Crystal; Space group; Case; Method; Result
orthorhombic Ni5In; Cmmm, #65; (100) slab, film 5.5 angstroms in thickness; DFT (r2SCAN); theoretical energy gap 0.00 eV
cubic MgCr2Te4; Fd-3m, #227; -; r²SCAN+rVV10; "Mg RMS displacement per axis at 0 K 0.059 Å; Cr RMS displacement per axis at 0 K 0.044 Å; Te RMS displacement per axis at 0 K 0.039 Å"
rhombohedral Fr3Ir2O6; R-3, #148; -; DFT (r2SCAN); "E_above_hull 4 meV/atom; mass density 8.30 g/cm³; spin-orbit-corrected formation energy per atom -1.208 eV/atom"
monoclinic Al2Te5; C2/c, #15; -; r²SCAN+rVV10; "sliding energy barrier 1.15 meV/Å^2; sliding barrier ΔE_slide (larger value if there are two inequivalent gaps) 1.15 meV/Å^2"